Simulation summary

Task: estimate the r²SCAN+rVV10 result for C18H24MgN2O10 (P-1).
Answer: electron occupation of the 2p subshell per oxygen atom 4.9 and mean energy of the filled oxygen 2p states measured from the valence band edge -3.79 eV

Task: estimate the r²SCAN+rVV10 result for trigonal MoW₂Te₂S₄ (P3m1, no. 156).
Answer: electron occupation of the 5d subshell per tungsten atom 4.9, mean energy of the filled tungsten 5d states measured from the valence band edge -4.58 eV, electron occupation of the 4d subshell per molybdenum atom 5.5, mean energy of the filled molybdenum 4d states measured from the valence band edge -2.62 eV, electron occupation of the 5s subshell per tellurium atom 1.8 and mean energy of the filled tellurium 5s states measured from the valence band edge -11.68 eV

Task: estimate the r2SCAN result for hexagonal WScB₄ (P6/mmm, no. 191).
Answer: electron occupation of the 3d subshell per scandium atom 2.0, centre of gravity of the occupied Sc 3d states with respect to the Fermi energy -3.52 eV, electron occupation of the 5d subshell per tungsten atom 4.8, centre of gravity of the occupied W 5d states with respect to the Fermi energy -4.92 eV, electron occupation of the 2p subshell per boron atom 2.5 and centre of gravity of the occupied B 2p states with respect to the Fermi energy -6.00 eV

Q: What does r²SCAN+rVV10 give for ZrOF2 (Pca21)?
A: The electron occupation of the 4d subshell per zirconium atom is 1.6, the mean energy of the filled zirconium 4d states measured from the valence band edge is -3.98 eV, the electron occupation of the 2p subshell per oxygen atom is 4.9, the mean energy of the filled oxygen 2p states measured from the valence band edge is -2.02 eV, the electron occupation of the 2p subshell per fluorine atom is 5.5 and the mean energy of the filled fluorine 2p states measured from the valence band edge is -3.64 eV.

Task: estimate the r²SCAN+rVV10 result for monoclinic Hg₂Cl₅ (C2/c, no. 15).
Answer: electron occupation of the 5d subshell per mercury atom 9.9, centre of gravity of the occupied Hg 5d states with respect to the Fermi energy -5.36 eV, electron occupation of the 3p subshell per chlorine atom 5.4 and centre of gravity of the occupied Cl 3p states with respect to the Fermi energy -1.79 eV

Q: What does r2SCAN give for orthorhombic SnGaMgY (Pmmm, no. 47)?
A: The electron occupation of the 5s subshell per tin atom is 1.4, the centre of gravity of the occupied Sn 5s states with respect to the Fermi energy is -7.66 eV, the electron occupation of the 5p subshell per tin atom is 3.0 and the centre of gravity of the occupied Sn 5p states with respect to the Fermi energy is -2.80 eV.

Q: What does r²SCAN+rVV10 give for triclinic C₁₁H₉F₂N₅OS (P-1, no. 2)?
A: The electron occupation of the 2p subshell per nitrogen atom is 3.4, the mean energy of the filled nitrogen 2p states measured from the valence band edge is -5.59 eV, the electron occupation of the 3p subshell per sulfur atom is 4.4, the mean energy of the filled sulfur 3p states measured from the valence band edge is -1.15 eV, the electron occupation of the 2p subshell per fluorine atom is 5.2 and the mean energy of the filled fluorine 2p states measured from the valence band edge is -6.44 eV.

Task: estimate the r2SCAN result for hexagonal GaTaTiN (P-6m2, no. 187).
Answer: electron occupation of the 4p subshell per gallium atom 2.2, centre of gravity of the occupied Ga 4p states with respect to the Fermi energy -3.57 eV, electron occupation of the 2p subshell per nitrogen atom 4.1 and centre of gravity of the occupied N 2p states with respect to the Fermi energy -6.54 eV

Q: What does r²SCAN+rVV10 give for orthorhombic HgMgSe₂ (Pmn2₁, no. 31)?
A: The electron occupation of the 5d subshell per mercury atom is 10, the mean energy of the filled mercury 5d states measured from the valence band edge is -6.35 eV, the electron occupation of the 4p subshell per selenium atom is 5.2 and the mean energy of the filled selenium 4p states measured from the valence band edge is -2.18 eV.

Q: What does r²SCAN+rVV10 give for C11H15ClN2O3S (P-1)?
A: The electron occupation of the 2p subshell per nitrogen atom is 4.0, the mean energy of the filled nitrogen 2p states measured from the valence band edge is -5.29 eV, the electron occupation of the 3p subshell per sulfur atom is 1.6, the mean energy of the filled sulfur 3p states measured from the valence band edge is -7.36 eV, the electron occupation of the 3p subshell per chlorine atom is 5.2 and the mean energy of the filled chlorine 3p states measured from the valence band edge is -2.02 eV.

Task: estimate the r2SCAN result for ScNiRh4Ga2 (P4/mmm).
Answer: electron occupation of the 3d subshell per scandium atom 1.8, centre of gravity of the occupied Sc 3d states with respect to the Fermi energy -2.92 eV, electron occupation of the 3d subshell per nickel atom 8.6, centre of gravity of the occupied Ni 3d states with respect to the Fermi energy -2.33 eV, electron occupation of the 4d subshell per rhodium atom 8.4 and centre of gravity of the occupied Rh 4d states with respect to the Fermi energy -2.77 eV

Q: What does r2SCAN give for monoclinic Au₅Cu₂Pd₅ (C2/m, no. 12)?
A: The electron occupation of the 4d subshell per palladium atom is 9.4, the centre of gravity of the occupied Pd 4d states with respect to the Fermi energy is -2.19 eV, the electron occupation of the 3d subshell per copper atom is 9.8, the centre of gravity of the occupied Cu 3d states with respect to the Fermi energy is -2.04 eV, the electron occupation of the 5d subshell per gold atom is 9.7 and the centre of gravity of the occupied Au 5d states with respect to the Fermi energy is -4.20 eV.

Task: estimate the r²SCAN+rVV10 result for monoclinic CaAg₂Na₂Cl₆ (C2/m, no. 12).
Answer: electron occupation of the 4d subshell per silver atom 9.9, mean energy of the filled silver 4d states measured from the valence band edge -1.47 eV, electron occupation of the 3p subshell per chlorine atom 5.7 and mean energy of the filled chlorine 3p states measured from the valence band edge -2.44 eV

Task: estimate the r²SCAN+U result for tetragonal Cu₂AcPbF₈ (I-4, no. 82).
Answer: electron occupation of the 6d subshell per actinium atom 0.8, centre of gravity of the occupied Ac 6d states with respect to the Fermi energy -5.88 eV, electron occupation of the 5f subshell per actinium atom 0.4, centre of gravity of the occupied Ac 5f states with respect to the Fermi energy -5.43 eV, electron occupation of the 2p subshell per fluorine atom 5.6 and centre of gravity of the occupied F 2p states with respect to the Fermi energy -5.22 eV

Task: estimate the r²SCAN+U+rVV10 result for rhombohedral MnTiF₆·6H₂O (R-3, no. 148).
Answer: electron occupation of the 3d subshell per manganese atom 5.2, mean energy of the filled manganese 3d states measured from the valence band edge -1.67 eV, electron occupation of the 3d subshell per titanium atom 1.7, mean energy of the filled titanium 3d states measured from the valence band edge -5.96 eV, electron occupation of the 2p subshell per oxygen atom 5.1 and mean energy of the filled oxygen 2p states measured from the valence band edge -5.09 eV

Task: estimate the r2SCAN result for orthorhombic AuHf₇C₅ (Cmcm, no. 63).
Answer: electron occupation of the 5d subshell per hafnium atom 2.9, electron occupation of the 5d subshell per gold atom 9.4, centre of gravity of the occupied Au 5d states with respect to the Fermi energy -5.72 eV, electron occupation of the 2p subshell per carbon atom 3.4 and centre of gravity of the occupied C 2p states with respect to the Fermi energy -3.10 eV

Q: What does r²SCAN+U+rVV10 give for tetragonal Mn₂Tl₃Cl₂F₅ (I4/mmm, no. 139)?
A: The electron occupation of the 3p subshell per chlorine atom is 5.4, the mean energy of the filled chlorine 3p states measured from the valence band edge is -2.51 eV, the electron occupation of the 2p subshell per fluorine atom is 5.7 and the mean energy of the filled fluorine 2p states measured from the valence band edge is -4.11 eV.

Q: What does r2SCAN give for TiW (Amm2)?
A: The electron occupation of the 3d subshell per titanium atom is 2.9, the centre of gravity of the occupied Ti 3d states with respect to the Fermi energy is -1.47 eV, the electron occupation of the 5d subshell per tungsten atom is 5.1 and the centre of gravity of the occupied W 5d states with respect to the Fermi energy is -2.12 eV.

Task: estimate the r2SCAN result for Tl2Zr(PO4)2 (P-3).
Answer: electron occupation of the 6s subshell per thallium atom 1.9, mean energy of the filled thallium 6s states measured from the valence band edge -2.29 eV, electron occupation of the 6p subshell per thallium atom 0.4, mean energy of the filled thallium 6p states measured from the valence band edge -2.68 eV, electron occupation of the 4d subshell per zirconium atom 1.7 and mean energy of the filled zirconium 4d states measured from the valence band edge -3.95 eV

Task: estimate the r2SCAN result for Rb2CeNpN4 (P2/m).
Answer: electron occupation of the 6d subshell per neptunium atom 1.9, mean energy of the filled neptunium 6d states measured from the valence band edge -2.70 eV, electron occupation of the 5f subshell per neptunium atom 3.8, mean energy of the filled neptunium 5f states measured from the valence band edge -1.22 eV, electron occupation of the 2p subshell per nitrogen atom 3.9 and mean energy of the filled nitrogen 2p states measured from the valence band edge -1.97 eV

Task: estimate the r2SCAN result for YPd3AuB (P6/mmm).
Answer: electron occupation of the 4d subshell per yttrium atom 1.8, centre of gravity of the occupied Y 4d states with respect to the Fermi energy -3.10 eV, electron occupation of the 4d subshell per palladium atom 9.2, centre of gravity of the occupied Pd 4d states with respect to the Fermi energy -3.84 eV, electron occupation of the 5d subshell per gold atom 9.7 and centre of gravity of the occupied Au 5d states with respect to the Fermi energy -4.64 eV

Task: estimate the r2SCAN result for orthorhombic Al₄Au₃Pu₂Si₂ (Cmmm, no. 65).
Answer: electron occupation of the 3p subshell per aluminum atom 2.2, centre of gravity of the occupied Al 3p states with respect to the Fermi energy -3.74 eV, electron occupation of the 3p subshell per silicon atom 2.7 and centre of gravity of the occupied Si 3p states with respect to the Fermi energy -3.38 eV

Q: What does r2SCAN give for tetragonal BiFe₂Zr₅ (I4/mcm, no. 140)?
A: The electron occupation of the 4d subshell per zirconium atom is 3.1, the centre of gravity of the occupied Zr 4d states with respect to the Fermi energy is -1.71 eV, the electron occupation of the 3d subshell per iron atom is 6.7, the centre of gravity of the occupied Fe 3d states with respect to the Fermi energy is -2.36 eV, the electron occupation of the 6s subshell per bismuth atom is 1.6 and the centre of gravity of the occupied Bi 6s states with respect to the Fermi energy is -11.77 eV.

Task: estimate the r2SCAN result for tetragonal TiTbGe (P4/nmm, no. 129).
Answer: electron occupation of the 4p subshell per germanium atom 3.3 and centre of gravity of the occupied Ge 4p states with respect to the Fermi energy -2.34 eV

Q: What does r2SCAN give for 6H-perovskite Ru₂HoBa₃O₉?
A: The electron occupation of the 5p subshell per barium atom is 5.9, the mean energy of the filled barium 5p states measured from the valence band edge is -12.10 eV, the electron occupation of the 5d subshell per holmium atom is 1.4, the mean energy of the filled holmium 5d states measured from the valence band edge is -3.85 eV, the electron occupation of the 4d subshell per ruthenium atom is 5.7 and the mean energy of the filled ruthenium 4d states measured from the valence band edge is -4.38 eV.

Q: What does r²SCAN+rVV10 give for monoclinic SnLaLiTe₃ (P2₁/m, no. 11)?
A: The electron occupation of the 5s subshell per tellurium atom is 1.7, the mean energy of the filled tellurium 5s states measured from the valence band edge is -10.93 eV, the electron occupation of the 5p subshell per tellurium atom is 4.6 and the mean energy of the filled tellurium 5p states measured from the valence band edge is -2.38 eV.

Q: What does r2SCAN give for pyrochlore Rh₂Lu₂O₇?
A: The electron occupation of the 2p subshell per oxygen atom is 4.9 and the centre of gravity of the occupied O 2p states with respect to the Fermi energy is -3.72 eV.

Q: What does r2SCAN give for beta-AlAu₂?
A: The electron occupation of the 5d subshell per gold atom is 9.6, the centre of gravity of the occupied Au 5d states with respect to the Fermi energy is -5.31 eV, the electron occupation of the 3p subshell per aluminum atom is 2.4 and the centre of gravity of the occupied Al 3p states with respect to the Fermi energy is -4.77 eV.

Task: estimate the r2SCAN result for orthorhombic Sr₃BaSi₂ (Pmc2₁, no. 26).
Answer: electron occupation of the 5p subshell per barium atom 6.0, mean energy of the filled barium 5p states measured from the valence band edge -13.91 eV, electron occupation of the 3p subshell per silicon atom 4.4 and mean energy of the filled silicon 3p states measured from the valence band edge -0.90 eV

Q: What does r²SCAN+rVV10 give for trigonal Hg₂KCs₃Cl₈ (P-3m1, no. 164)?
A: The electron occupation of the 3p subshell per chlorine atom is 5.7 and the mean energy of the filled chlorine 3p states measured from the valence band edge is -1.03 eV.

Q: What does r2SCAN give for tetragonal NiAg₂Ba₂O₂Se₂ (I4/mmm, no. 139)?
A: The electron occupation of the 4d subshell per silver atom is 9.9, the mean energy of the filled silver 4d states measured from the valence band edge is -3.80 eV, the electron occupation of the 5p subshell per barium atom is 5.9, the mean energy of the filled barium 5p states measured from the valence band edge is -11.64 eV, the electron occupation of the 3d subshell per nickel atom is 8.3 and the mean energy of the filled nickel 3d states measured from the valence band edge is -2.47 eV.

Q: What does r2SCAN give for orthorhombic Zn₄PdY (Cmcm, no. 63)?
A: The electron occupation of the 4d subshell per yttrium atom is 2.7, the centre of gravity of the occupied Y 4d states with respect to the Fermi energy is -2.06 eV, the electron occupation of the 4d subshell per palladium atom is 9.5, the centre of gravity of the occupied Pd 4d states with respect to the Fermi energy is -3.44 eV, the electron occupation of the 3d subshell per zinc atom is 10 and the centre of gravity of the occupied Zn 3d states with respect to the Fermi energy is -7.36 eV.